Formula; Functional; Result
Sr in 800 nm of Ga21In15N36, doped to 4e16 cm⁻³; VASP (PBE+U); "level above the valence edge 0.7318 eV; log10 of the dark current -19.1 A/cm²"
C in GaN; VASP (PBE); "level above the valence edge 0.4524 eV; log10 of the hole capture coefficient -5.49 cm³/s; DLTS peak temperature 198 K; luminescence energy 2.65 eV"
C defect in Ga22In14N36 (layer thickness 10 nm); VASP (HSE06 on PBE+U geometries); "level above the valence edge 0.7994 eV; barrier to electron capture 0.331 eV; log10 of the SRH lifetime -5.97 s; log10 of the internal quantum efficiency at 10 A/cm² 1.89 %"
C center in a 700 nm layer of Ga19In17N36 doped at 1·10¹⁷ cm⁻³; VASP (PBE); "level above the valence edge 0.4208 eV; solar efficiency 20.3 %"